Computed values

hybrid DFT (HSE06) predicts that AgMo2SbO8 in #82 has a calculated bandgap energy of 2.77 eV.
hybrid DFT (HSE06) predicts that Pt2CuZn in R-3m has a calculated bandgap energy of 0.00 eV.
hybrid DFT (HSE06) gives Ag5SbSe5 in #12 a calculated bandgap energy of 0.00 eV.
hybrid DFT (HSE06) predicts that NaUBr4 in #12 has a calculated bandgap energy of 2.01 eV.
hybrid DFT (HSE06) gives SrCaRu2Si2 in P4mm a calculated bandgap energy of 0.00 eV.
TASK gives ScInN2 in #47 a calculated bandgap energy of 2.04 eV.
DFT (PBEsol) gives monoclinic YNbO4 a calculated bandgap energy of 3.55 eV. As measured, it has a band gap of 4.1 eV.
hybrid DFT (HSE06) gives Sr4Zr3O10 in #139 a calculated bandgap energy of 4.78 eV.
GW (G0W0 from PBE) gives HfZrO4 in #115 (+2.4% biaxial strain in the (001) plane, other dimensions held) a calculated bandgap energy of 5.41 eV.
r²SCAN+SOC predicts that CdBe4SSe4 in #119 has a calculated bandgap energy of 2.69 eV.
B3LYP gives K2CdGeSe4 in #121 a calculated bandgap energy of 3.16 eV.
hybrid DFT (HSE06) gives Cs4AlSbCl12 in P4/mmm a calculated bandgap energy of 1.80 eV.
hybrid DFT (HSE06) predicts that Cu2TeSe in #160 has a calculated bandgap energy of 0.00 eV.
hybrid DFT (HSE06) gives CuP4Se4I in #64 a calculated bandgap energy of 2.48 eV.
hybrid DFT (HSE06) gives CsGaS2-mC16 in #15 a calculated bandgap energy of 4.29 eV.
r²SCAN+rVV10 predicts that Ag3Sn2Ge3P6 in #217 has a calculated bandgap energy of 0.29 eV.